Computed values

| Formula | Symmetry | Theory | Result |
|---|---|---|---|
| CdHg$_{4}$As$_{2}$I$_{4}$ | P2$_{1}$ | r2SCAN+rVV10 | principal EFG component V$_{zz}$ at the Cd site 4.75 ×10²¹ V/m²; quadrupole asymmetry parameter for cadmium 0.39 |
| Sn$_{2}$CoSr | Cmcm | r²SCAN | principal EFG component V$_{zz}$ at the Sr site 1.87 ×10²¹ V/m²; quadrupole asymmetry parameter for strontium 0.67; magnitude of C$_{Q}$(Sr) 13.8 MHz; highest Sr NQR frequency 2.21 MHz; principal EFG component V$_{zz}$ at the Co site 3.51 ×10²¹ V/m²; quadrupole asymmetry parameter for cobalt 0.25 |
| CrGa$_{2}$La$_{3}$O$_{9}$ | P$\bar{3}$m1 | r2SCAN+U | principal EFG component V$_{zz}$ at the Ga site 0.015 ×10²¹ V/m²; quadrupole asymmetry parameter for gallium 0.27; magnitude of C$_{Q}$(Ga) 0.061 MHz; highest Ga NQR frequency 0.031 MHz; principal EFG component V$_{zz}$ at the Cr site 0.098 ×10²¹ V/m²; quadrupole asymmetry parameter for chromium 0.20 |
| Ga$_{3}$InBa$_{2}$ | Fmmm | r²SCAN | principal EFG component V$_{zz}$ at the In site 3.79 ×10²¹ V/m²; quadrupole asymmetry parameter for indium 0.03; magnitude of C$_{Q}$(In) 70.7 MHz; highest In NQR frequency 11.8 MHz |
| HgCdSe$_{4}$C$_{4}$N$_{4}$ | I$\bar{4}$ | r²SCAN | principal EFG component V$_{zz}$ at the Cd site 2.24 ×10²¹ V/m²; quadrupole asymmetry parameter for cadmium 0.00; quadrupole asymmetry parameter for carbon 0.02; principal EFG component V$_{zz}$ at the N site -3.49 ×10²¹ V/m²; quadrupole asymmetry parameter for nitrogen 0.48 |
| Sn$_{2}$GeI$_{6}$ | P$\bar{3}$1m | r2SCAN+rVV10 | principal EFG component V$_{zz}$ at the Sn site 0.98 ×10²¹ V/m²; quadrupole asymmetry parameter for tin 0.00; principal EFG component V$_{zz}$ at the Ge site 0.27 ×10²¹ V/m²; quadrupole asymmetry parameter for germanium 0.00; magnitude of C$_{Q}$(Ge) 1.26 MHz; highest Ge NQR frequency 0.211 MHz |
| RuK$_{2}$ONI$_{5}$ | Pnma | r2SCAN+rVV10 | principal EFG component V$_{zz}$ at the K site 0.57 ×10²¹ V/m²; quadrupole asymmetry parameter for potassium 0.74; magnitude of C$_{Q}$(K) 0.829 MHz; highest K NQR frequency 0.451 MHz; principal EFG component V$_{zz}$ at the Ru site 3.83 ×10²¹ V/m²; quadrupole asymmetry parameter for ruthenium 0.06 |
| RuLiRbCl$_{6}$ | P312 | r2SCAN+rVV10 | principal EFG component V$_{zz}$ at the Rb site -3.50 ×10²¹ V/m²; quadrupole asymmetry parameter for rubidium 0.00; magnitude of C$_{Q}$(Rb) 11.3 MHz; highest Rb NQR frequency 5.64 MHz; principal EFG component V$_{zz}$ at the Li site 0.018 ×10²¹ V/m²; quadrupole asymmetry parameter for lithium 0.00 |
| clinopyroxene FeNaGe$_{2}$O$_{6}$ | - | r2SCAN+U | principal EFG component V$_{zz}$ at the Na site 1.13 ×10²¹ V/m²; quadrupole asymmetry parameter for sodium 0.75; magnitude of C$_{Q}$(Na) 2.84 MHz; highest Na NQR frequency 1.55 MHz; principal EFG component V$_{zz}$ at the Fe site -1.84 ×10²¹ V/m²; quadrupole asymmetry parameter for iron 0.07 |
| AlMoV$_{6}$ | Pm$\bar{3}$ | r²SCAN | principal EFG component V$_{zz}$ at the V site -3.32 ×10²¹ V/m²; quadrupole asymmetry parameter for vanadium 0.89; magnitude of C$_{Q}$(V) 4.18 MHz; highest V NQR frequency 0.818 MHz; principal EFG component V$_{zz}$ at the Mo site 0.00 ×10²¹ V/m²; principal EFG component V$_{zz}$ at the Al site 0.00 ×10²¹ V/m² |
| Pd7SnAs2Te2 | I4/mmm | r²SCAN | principal EFG component V$_{zz}$ at the Sn site 3.20 ×10²¹ V/m²; quadrupole asymmetry parameter for tin 0.00; principal EFG component V$_{zz}$ at the As site -9.00 ×10²¹ V/m²; quadrupole asymmetry parameter for arsenic 0.00; magnitude of C$_{Q}$(As) 67.7 MHz; highest As NQR frequency 33.8 MHz |
| Na$_{6}$O$_{5}$PI | F$\bar{4}$3m | r²SCAN | principal EFG component V$_{zz}$ at the Na site 2.33 ×10²¹ V/m²; quadrupole asymmetry parameter for sodium 0.22; magnitude of C$_{Q}$(Na) 5.87 MHz; highest Na NQR frequency 2.96 MHz; principal EFG component V$_{zz}$ at the P site 0.00 ×10²¹ V/m²; principal EFG component V$_{zz}$ at the I site 0.00 ×10²¹ V/m² |
| YBa$_{3}$Te$_{4}$ | P2/c | r2SCAN+rVV10 | principal EFG component V$_{zz}$ at the Y site 0.39 ×10²¹ V/m²; quadrupole asymmetry parameter for yttrium 0.17 |
| CsCuWS4 | P21/m | r2SCAN+rVV10 | principal EFG component V$_{zz}$ at the Cs site -1.28 ×10²¹ V/m²; quadrupole asymmetry parameter for cesium 0.01; magnitude of C$_{Q}$(Cs) 0.106 MHz; highest Cs NQR frequency 0.023 MHz; principal EFG component V$_{zz}$ at the Cu site -1.57 ×10²¹ V/m²; quadrupole asymmetry parameter for copper 0.29 |
| RuMn$_{2}$Se$_{4}$ | C2/m | r²SCAN | principal EFG component V$_{zz}$ at the Mn site -0.97 ×10²¹ V/m²; quadrupole asymmetry parameter for manganese 0.05; magnitude of C$_{Q}$(Mn) 7.75 MHz; highest Mn NQR frequency 2.32 MHz; principal EFG component V$_{zz}$ at the Ru site -3.48 ×10²¹ V/m²; quadrupole asymmetry parameter for ruthenium 0.14 |
| Pd2SnGe | P21/c | r²SCAN | principal EFG component V$_{zz}$ at the Sn site 7.50 ×10²¹ V/m²; quadrupole asymmetry parameter for tin 0.78; principal EFG component V$_{zz}$ at the Ge site -7.09 ×10²¹ V/m²; quadrupole asymmetry parameter for germanium 0.22; magnitude of C$_{Q}$(Ge) 33.6 MHz; highest Ge NQR frequency 5.58 MHz |
| Al$_{4}$Ir$_{2}$RuLa | R$\bar{3}$m | r²SCAN | principal EFG component V$_{zz}$ at the La site -3.09 ×10²¹ V/m²; quadrupole asymmetry parameter for lanthanum 0.00; magnitude of C$_{Q}$(La) 15.4 MHz; highest La NQR frequency 3.29 MHz; principal EFG component V$_{zz}$ at the Ru site -2.26 ×10²¹ V/m²; quadrupole asymmetry parameter for ruthenium 0.00 |
| RhHf$_{2}$Ge$_{2}$ | C2/m | r²SCAN | principal EFG component V$_{zz}$ at the Rh site 5.06 ×10²¹ V/m²; quadrupole asymmetry parameter for rhodium 0.15 |
| Cr$_{8}$Cu$_{3}$GeS$_{16}$ | R3m | r²SCAN | principal EFG component V$_{zz}$ at the Ge site -0.72 ×10²¹ V/m²; quadrupole asymmetry parameter for germanium 0.00; magnitude of C$_{Q}$(Ge) 3.40 MHz; highest Ge NQR frequency 0.566 MHz |
| CoYSrO$_{4}$ | C2 | r2SCAN+U | principal EFG component V$_{zz}$ at the Co site 1.03 ×10²¹ V/m²; quadrupole asymmetry parameter for cobalt 0.17; magnitude of C$_{Q}$(Co) 10.4 MHz; highest Co NQR frequency 2.23 MHz |
| AlCu$_{2}$LaS$_{4}$ | I222 | r²SCAN | principal EFG component V$_{zz}$ at the La site 3.77 ×10²¹ V/m²; quadrupole asymmetry parameter for lanthanum 0.51; magnitude of C$_{Q}$(La) 18.8 MHz; highest La NQR frequency 3.92 MHz; principal EFG component V$_{zz}$ at the Cu site -7.71 ×10²¹ V/m²; quadrupole asymmetry parameter for copper 0.59 |
| Fe$_{14}$TiGe | Cmmm | r²SCAN | principal EFG component V$_{zz}$ at the Ti site 3.82 ×10²¹ V/m²; quadrupole asymmetry parameter for titanium 0.29; magnitude of C$_{Q}$(Ti) 22.8 MHz; highest Ti NQR frequency 4.84 MHz; principal EFG component V$_{zz}$ at the Ge site -3.48 ×10²¹ V/m²; quadrupole asymmetry parameter for germanium 0.94 |
| MoV$_{2}$ | C2/m | r²SCAN | principal EFG component V$_{zz}$ at the Mo site -2.25 ×10²¹ V/m²; quadrupole asymmetry parameter for molybdenum 0.15; magnitude of C$_{Q}$(Mo) 1.20 MHz; highest Mo NQR frequency 0.358 MHz |
| In$_{2}$PtI$_{8}$ | C2/m | r2SCAN+rVV10 | principal EFG component V$_{zz}$ at the In site 13.1 ×10²¹ V/m²; quadrupole asymmetry parameter for indium 0.54; magnitude of C$_{Q}$(In) 244 MHz; highest In NQR frequency 39.7 MHz |